Formula; Space group; Method; Result
K3CdNp2O9; P-3m1; r²SCAN; "nearest neighbours (Np–O) 1.96 Å; nearest neighbours (Cd–O) 2.28 Å; nearest neighbours (K–O) 2.96 Å"
HgIn2Te3Se; P1; r2SCAN+rVV10; "nearest neighbours (In–Se) 2.61 Å; nearest neighbours (Hg–Se) 2.72 Å; nearest neighbours (In–Te) 2.80 Å"
LiTa₃B₈; P6/mmm; r²SCAN; "nearest neighbours (B–B) 1.77 Å; nearest neighbours (Ta–B) 2.40 Å; nearest neighbours (Li–B) 2.54 Å"
HfZrRuIr; F4̄3m; r²SCAN; "nearest neighbours (Hf–Ir) 2.83 Å; nearest neighbours (Hf–Ru) 2.83 Å; nearest neighbours (Zr–Ru) 2.83 Å"
KMgPuBr₆; P3̄1c; r2SCAN+rVV10; "nearest neighbours (Mg–Br) 2.68 Å; nearest neighbours (Pu–Br) 2.88 Å; nearest neighbours (K–Br) 3.22 Å"
MgAg₅Zn₂; I4/mmm; r²SCAN; "nearest neighbours (Ag–Ag) 2.78 Å; nearest neighbours (Ag–Zn) 2.78 Å; nearest neighbours (Mg–Ag) 2.78 Å"
CaPm₃Mn₄O₁₂; Pm; r2SCAN+U; "nearest neighbours (Mn–O) 1.95 Å; nearest neighbours (Ca–O) 2.34 Å; nearest neighbours (Pm–O) 2.35 Å"
Na₃Hg₂PdO₆; C2/m; r²SCAN; "nearest neighbours (Pd–O) 2.02 Å; nearest neighbours (Hg–O) 2.25 Å; nearest neighbours (Na–O) 2.30 Å"
CsTc₃Se₄Br₂; P2₁/c; r2SCAN+rVV10; "nearest neighbours (Tc–Se) 2.49 Å; nearest neighbours (Tc–Br) 2.56 Å; nearest neighbours (Cs–Se) 3.61 Å"
Mn2FeAs; F-43m; r²SCAN; "nearest neighbours (Fe–As) 2.56 Å; nearest neighbours (Mn–Fe) 2.56 Å; nearest neighbours (Mn–Mn) 2.56 Å"
C₁₆H₁₁Cl₃O₅; P1̄; r2SCAN+rVV10; "nearest neighbours (H–O) 0.98 Å; nearest neighbours (C–H) 1.08 Å; nearest neighbours (C–O) 1.23 Å; nearest neighbours (C–C) 1.38 Å; nearest neighbours (C–Cl) 1.77 Å"
chromium(III) selenide (Cr₂Se₃); P3̄1c; r²SCAN; nearest neighbours (Cr–Se) 2.52 Å
Zr2NiRh; P21/m; r²SCAN; "nearest neighbours (Zr–Ni) 2.69 Å; nearest neighbours (Zr–Rh) 2.71 Å"
HfCoNiZn; F-43m; r²SCAN; "nearest neighbours (Hf–Co) 2.61 Å; nearest neighbours (Ni–Zn) 2.61 Å"
CaPd₂Al; Pmmn; r²SCAN; "nearest neighbours (Pd–Al) 2.54 Å; nearest neighbours (Ca–Pd) 3.09 Å"
KAgZnSe₂; Cmme; r2SCAN+rVV10; "nearest neighbours (Ag–Se) 2.48 Å; nearest neighbours (Zn–Se) 2.49 Å; nearest neighbours (K–Se) 3.45 Å"
BaZn₃Ga₄; P4/mmm; r²SCAN; "nearest neighbours (Zn–Zn) 2.58 Å; nearest neighbours (Zn–Ga) 2.62 Å; nearest neighbours (Ba–Zn) 3.40 Å"
Co₃CuAl₄; P4/mmm; r²SCAN; "nearest neighbours (Co–Al) 2.44 Å; nearest neighbours (Cu–Al) 2.56 Å"
CuAl2CrTi2S8; Cm; r²SCAN; "nearest neighbours (Cu–S) 2.24 Å; nearest neighbours (Al–S) 2.27 Å; nearest neighbours (Ti–S) 2.37 Å; nearest neighbours (Cr–S) 2.38 Å"
CeNF; P4/nmm; r²SCAN; "nearest neighbours (Ce–N) 2.29 Å; nearest neighbours (Ce–F) 2.58 Å"
RbMoCl6; Cm; r2SCAN+U+rVV10; "nearest neighbours (Mo–Cl) 2.28 Å; nearest neighbours (Rb–Cl) 3.39 Å"
C₂₀H₂₀Cl₂N₂O₄; P1̄; r2SCAN+rVV10; "nearest neighbours (H–N) 1.06 Å; nearest neighbours (C–H) 1.08 Å; nearest neighbours (C–O) 1.24 Å; nearest neighbours (C–N) 1.34 Å; nearest neighbours (C–C) 1.38 Å; nearest neighbours (C–Cl) 1.75 Å"
Tl₃SmSb₂Se₆; C2/m; r2SCAN+rVV10; "nearest neighbours (Sb–Se) 2.87 Å; nearest neighbours (Sm–Se) 2.91 Å; nearest neighbours (Tl–Se) 3.25 Å"
SrCuSbTe3; P21/m; r2SCAN+rVV10; "nearest neighbours (Cu–Te) 2.61 Å; nearest neighbours (Sb–Te) 3.03 Å; nearest neighbours (Sr–Te) 3.32 Å"
C5H5BBrNO2; P21/c; r2SCAN+rVV10; "nearest neighbours (H–O) 0.98 Å; nearest neighbours (C–H) 1.08 Å; nearest neighbours (C–N) 1.32 Å; nearest neighbours (B–O) 1.35 Å; nearest neighbours (C–C) 1.39 Å; nearest neighbours (C–Br) 1.91 Å"
UHg₂; P6/mmm; r²SCAN; "nearest neighbours (Hg–Hg) 2.94 Å; nearest neighbours (U–U) 3.20 Å"
NiCr₂S₄; C2/m; r²SCAN; "nearest neighbours (Cr–S) 2.35 Å; nearest neighbours (Ni–S) 2.37 Å"
Ba₂BiAlO₆; R3̄m; r²SCAN; "nearest neighbours (Al–O) 1.94 Å; nearest neighbours (Bi–O) 2.06 Å; nearest neighbours (Ba–O) 2.87 Å"
Pt₂SnS₃; P3̄m1; r²SCAN; "nearest neighbours (Pt–S) 2.37 Å; nearest neighbours (Pt–Sn) 2.83 Å"
Pd₈GaAl₂; Immm; r²SCAN; "nearest neighbours (Pd–Al) 2.57 Å; nearest neighbours (Pd–Ga) 2.61 Å"
MgCd₄Te₅; I4̄m2; r2SCAN+rVV10; "nearest neighbours (Mg–Te) 2.79 Å; nearest neighbours (Cd–Te) 2.82 Å"
Heusler LuPd2In; Fm-3m; r²SCAN; "nearest neighbours (Lu–Pd) 2.89 Å; nearest neighbours (Pd–In) 2.89 Å"